First-principles data

| Formula | Space group | Case | Theory | Remark | Result |
|---|---|---|---|---|---|
| cubic GeTe(100)/Cu2CdSiSe4(010) heterostructure | - | - | r²SCAN+rVV10 with HSE06 band edges | - | valence offset (film less substrate) 1.39 eV; conduction offset (film less substrate) 0.101 eV |
| C6H6N4O8 | P-1 | - | r²SCAN+rVV10 | - | calculated least direct gap 3.36 eV |
| Au6 Sc2 Zn1 | P42/mnm | - | r²SCAN | - | reflectance (450 nm) 42 %; reflectance (550 nm) 57 %; reflectance (633 nm) 67 %; reflectance (650 nm) 67 % |
| La1 Mg2 Ru1 Sr1 | P4/mmm | - | r²SCAN | metallic, and in good metals electrons carry most of the heat | bulk over shear modulus 2.00; longitudinal sound speed 4.05 km/s; transverse sound speed 2.22 km/s; mean sound speed 2.48 km/s; Debye temperature 239 K; minimum lattice thermal conductivity 0.50 W/(m K) |
| Ag2 La5 Pd5 | C2/m | - | r²SCAN | - | unscreened plasma energy of free electrons 2.74 eV; least unscreened plasma energy over polarisations 2.20 eV; lowest plasmon 10.20 eV; plasmonic quality −ε1/ε2 at 633 nm 0.06; sunlight absorbed by an opaque piece 46 %; daylight through a 10 nm film 35 % |
| Ag1 As1 Cu2 O4 | P1 | - | r²SCAN+rVV10 | - | density 6.33 g/cm³; energy above competing phases 45 meV/atom; cohesive energy 4.10 eV/atom; states at Fermi level 0.07 per eV per atom |
| La2 O5 Pt2 | P42/m | - | r²SCAN | - | electrons per atom (filled shells, La 5d) 1.2; band centre from the valence band top (filled shells, La 5d) -3.63 eV; electrons per atom (filled shells, La 4f) 0.2; band centre from the valence band top (filled shells, La 4f) -2.45 eV; electrons per atom (filled shells, Pt 5d) 8.3; band centre from the valence band top (filled shells, Pt 5d) -2.40 eV |
| low-temperature covellite (CuS) | - | - | r²SCAN | - | electrons per atom (filled shells, Cu 3d) 9.7; band centre from the Fermi level (filled shells, Cu 3d) -2.42 eV; electrons per atom (filled shells, S 3p) 4.7; band centre from the Fermi level (filled shells, S 3p) -4.54 eV |
| Ge6 Hf1 V6 | P6/mmm | - | r²SCAN | - | energy of formation -0.46 eV per atom |
| Fe1 Ni1 Ta1 | Imma | - | r²SCAN | - | field gradient Vzz (Ni) 1.49 ×10²¹ V/m²; field gradient's asymmetry (Ni) 0.60; quadrupole coupling size (Ni) 5.83 MHz; highest NQR line (Ni) 3.09 MHz |
| Cs6Cd2O5 | Cm | - | r²SCAN+rVV10 | - | hole mass (at 21° from [101]) 2.8 m_e; hole mass (at 21° from [10−1]) 13 m_e; hole mass (along b) 37 m_e |
| S3 Se1 Ti2 | Pm | - | r²SCAN+rVV10 | - | mean Bader charge (Ti) 1.82 e; mean Bader charge (Se) -0.79 e; mean Bader charge (S) -0.95 e |
| Ag1 Ge1 In1 S3 Te1 | P1 | - | r²SCAN | - | mean electronic relative permittivity 6.506; long-wavelength refractive index (mean over directions) 2.551 |
| Ag1 F1 S1 Sr1 | P4/nmm | Sr-on-Ag antisite (SrAg), in the growth that favours it most | r²SCAN with HSE06 band edges | further charges may be stable; The perfect crystal gains by a distortion that a defect or a carrier set off in another calculation, so it is probably unstable at 0 K, and these numbers are for the undistorted form | formation energy with Fermi level at valence band top (charge +1) 1.16 eV |
| F13 Rb5 Zr2 | C2/m | - | r²SCAN | - | calculated band gap 7.02 eV |
| Ag1 Co1 I1 O6 | C2 | - | HSE | - | calculated least direct gap 1.43 eV; calculated band gap with spin-orbit coupling 1.39 eV |
| Cl4 Ga1 Tl1 | Pnma | - | r²SCAN+rVV10 | - | mean Bader charge (Tl) 0.81 e; mean Bader charge (Ga) 1.66 e; mean Bader charge (Cl) -0.62 e |
| non-crystalline zinc gallium oxide (Zn0.67Ga0.33O1.165) | - | - | r²SCAN+rVV10 | a learned potential made the glass; this method failed its lab check; its conductivities tend to be low | Allen-Feldman thermal conductivity at 300 K 0.796 W/(m K); thermal diffusivity at 300 K 0.297 mm²/s |
| Cl4 Hg1 In2 Pb1 | C2/m | - | r²SCAN | - | energy of formation -0.99 eV per atom |
| In3 Ni1 Sn1 | C2/m | - | r²SCAN | - | mean Bader charge (Ni) -0.62 e; mean Bader charge (In) 0.19 e; mean Bader charge (Sn) 0.03 e |
| La2CuZn16 | R3m | - | r²SCAN | - | colour CIELAB (L*) 85; colour CIELAB (a*) -2; colour CIELAB (b*) -2; colour CIELAB (C*) 2 |
| Cd1 F7 Hf1 Rb1 | Cmcm | - | r²SCAN | - | volume 16.0 Å³ per atom |
| C14H10ClN3S2 | P21 | - | HSE | - | calculated band gap 3.84 eV |
| Al5 Li1 Se8 | P-42m | - | r²SCAN+rVV10 | - | field gradient Vzz (Li) -0.077 ×10²¹ V/m²; field gradient's asymmetry (Li) 0.00; quadrupole coupling size (Li) 0.074 MHz; highest NQR line (Li) 0.037 MHz |
| CoTiI6 | C2/m | - | r²SCAN+U+rVV10 | - | hole mass (at 2° from the normal to the bc plane) 1.1 m_e; hole mass (along b) 1.2 m_e; hole mass (at 2° from c) 1.4 m_e |
| Sb1 Sn1 Te4 | C2/m | - | r²SCAN+rVV10 | - | resistivity times mean free path along worst axis 51.1 ×10⁻¹⁶ Ω m² |
| Ca4PdO6 | R-3c | - | r²SCAN | - | electron mass (in the ab plane) 2.4 m_e; electron mass (along c) 3.2 m_e |
| At1 Br3 Ca2 | R-3m | - | r²SCAN+rVV10 | - | nearest neighbours (Ca–Br) 2.89 Å; nearest neighbours (Ca–At) 3.19 Å |
| CrCo2Ni6 | Fmmm | - | r²SCAN | - | plasma frequency 4.60 eV; rms Fermi velocity 3.35 ×10⁵ m/s; resistivity times mean free path 9.42 ×10⁻¹⁶ Ω m²; lowest plasma frequency 4.24 eV; highest plasma frequency 4.94 eV; resistivity times mean free path along best axis 8.05 ×10⁻¹⁶ Ω m² |
| Br3 Rh1 | C2/m | - | r²SCAN+rVV10 | - | highest phonon frequency 260 cm-1; highest longitudinal phonon frequency at gamma 259 cm-1; mean phonon frequency 153 cm-1; Debye temperature of the mean phonon frequency 293 K; widest phonon gap 33 cm-1; zero point energy 28.4 meV/atom |
| C4H6FN3Zn | I-42d | - | r²SCAN+rVV10 shifted to the HSE06 gap | - | onset of direct absorption at 1 per μm 6.39 eV; calculated onset above band gap 0.09 eV; onset of direct absorption at 10 per μm 6.53 eV; direct absorption at 589 nm 0.00 per μm; efficiency of an ideal solar cell 0.5 μm thick by direct absorption 0.0 % |
| BN | Fmm2 | +3% shear strain between [100] and [010] | TASK | - | hole mass (harmonic mean over directions) 1.018 m_e |